DFT results

compound & symmetry & theory & absorption cross section per unit volume of a small sphere in water from 400 to 700 nm [μm²/μm³] & absorption cross section per unit volume of a small sphere in water from 700 to 1350 nm [μm²/μm³] \\
\hline
Ag5Ca6Zn & Cmmm, orthorhombic & DFT-r2SCAN & 45 & 6.9 \\
Ca2AuZn4Ge3 & P-4m2 & DFT-r2SCAN & 11 & 7.6 \\
La5PdZn4 & P4/mmm, tetragonal & DFT-r2SCAN & 21 & 5.4 \\
Ba4RhO6 & I4/mmm & DFT-r2SCAN & 7.5 & 4.3 \\